Simulation summary

Crystal & Symmetry & Method & Result \\
\hline
Cs3Bi & Fm-3m & HSE06 & ε_∞ 7.03; n 2.65; birefringence 0.000; normal-incidence reflectance below the band gap 0.205; electronic polarizability 31.2 Å³ per formula unit \\
AgPdF₄ & P2₁/c & HSE06 & ε_∞ 4.43; n 2.10; birefringence 0.277; normal-incidence reflectance below the band gap 0.127; electronic polarizability 10.3 Å³ per formula unit \\
potassium tetraperoxovanadate & I-42m & r2SCAN & ε_∞ 2.80; ionic dielectric constant 6.59; n 1.67; birefringence 0.033; normal-incidence reflectance below the band gap 0.064; electronic polarizability 15.3 Å³ per formula unit \\
ScGa(BO3)2 & R-3 & HSE06 & ε_∞ 3.39; n 1.84; birefringence 0.081; normal-incidence reflectance below the band gap 0.088; electronic polarizability 9.83 Å³ per formula unit \\
ordered NaSn₀.₅Ge₀.₅I₁.₅Br₁.₅ & R3 & r2SCAN & ε_∞ 5.08 \\
La₂Bi₄O₉ & C2 & r2SCAN & ε_∞ 5.50; ionic dielectric constant 34.4; n 2.35; birefringence 0.091; normal-incidence reflectance below the band gap 0.162; electronic polarizability 36.3 Å³ per formula unit \\
GdTa₃O₉ & C2/m & HSE06 & ε_∞ 4.81; n 2.19; birefringence 0.121; normal-incidence reflectance below the band gap 0.139; electronic polarizability 20.3 Å³ per formula unit \\
Sr₃CoInO₆ & R-3c & HSE06 & ε_∞ 4.05; n 2.01; birefringence 0.162; normal-incidence reflectance below the band gap 0.113; electronic polarizability 17.7 Å³ per formula unit \\